Simulation summary

Cd2GeTe2Se [R3m] by r2SCAN+rVV10 => net moment 0.00 μB per atom
Ra2CoReO6 [Fm-3m] by r2SCAN+U => net moment 0.20 μB per atom
europium thorium hydride Eu2ThH8 [Immm] by r²SCAN => net moment 0.00 μB per atom
FrRbMnF6 [F-43m], (110) surface, 9.4 Å film by r2SCAN+rVV10 => net moment 0.33 μB per atom
nickel hafnium tin oxide Ni2HfSnO6 [R3] by r2SCAN+U => net moment 0.00 μB per atom
Ba2YPuO6 [C2/m] by r²SCAN => net moment 0.00 μB per atom
PbSc2O4 [Pnma] by B3LYP => net moment 0.00 μB per atom
intermetallic Fe3Co3Pt4 [P3m1] by rVV10 => net moment 1.40 μB per atom